Simulation summary

## C₄H₁₀AuO₂PSe₂ (Iba2)
r2SCAN+rVV10 results
bulk modulus K: 13 GPa

## ZnRhHf (Pnma)
r2SCAN+rVV10 results
bulk modulus K: 163 GPa